Calculated properties

With r2SCAN+rVV10, we obtain for intermetallic HgSn2Bi2 (P4/mbm, #127) an absorption cross section per particle volume (C_abs/V) for a small sphere immersed in water, 400 to 700 nm of 7.8 μm²/μm³ and an absorption cross section per particle volume (C_abs/V) for a small sphere immersed in water, 700 to 1350 nm of 2.8 μm²/μm³.
With GGA-PBEsol, we obtain for Rb5CuO2Te (P4/mmm) (remark: doubtful) an average high-frequency dielectric constant of 3.542 and a long-wavelength index of refraction (isotropic average) of 1.882.
Calculations on RuBaO4Cl (P-1, #2) with r²SCAN yield a distance to the convex hull of 79 meV/atom, a cohesive energy per atom of 4.63 eV per atom and a mass density of 3.74 g cm⁻³.
With r2SCAN+U, we obtain for the potassium calcium uranium chloride KCaUCl6 (P-31c, #163) a K RMS displacement per axis at 0 K of 0.071 Å, a Ca RMS displacement per axis at 0 K of 0.060 Å, a U RMS displacement per axis at 0 K of 0.042 Å and a Cl RMS displacement per axis at 0 K of 0.073 Å.
Calculations on cubic Nb(110)/monoclinic Ta2O5(100) with r2SCAN+rVV10 yield a minimum interfacial distance of 2.07 Å and an interface dipole potential of -0.408 eV.
Calculations on amorphous C50H50 at 1.738 g/cm³ with r2SCAN+rVV10 (remark: a learned potential made the glass) yield an average C Born effective charge Z* of -0.02 e and an average H Born effective charge Z* of 0.02 e.
Calculations on the calcium copper phosphide CaCuP (P6_3/mmc, #194) with the RPA on a reaction (on r2SCAN's orbitals) yield an energy released on reaction with solid S (RPA) of 2.31 eV per S atom.
Calculations on intermetallic Y6Ir5Ag (Immm, #71) with r²SCAN yield a ρλ along the worst axis of 23.9 ×10⁻¹⁶ Ω m².
Calculations on Mg2HF3 (Amm2, #38) with r²SCAN yield an electron band mass of 0.64 m₀.
Calculations on Zr2CN4 (Immm, #71) (no spin) with r2SCAN+rVV10 yield a computed minimum direct band gap of 2.27 eV.
With r²SCAN, we obtain for intermetallic BaSrPt2Ga2 (P-3m1, #164) a width of the hyperbolic region of 0.16 eV and an interband ε2 averaged over 800–2500 nm of 25.
Calculations on ordered ScI1.5Br0.5 (C2/m, #12) with r2SCAN+rVV10 yield a net magnetic moment μ of 0.0 Bohr magnetons per atom.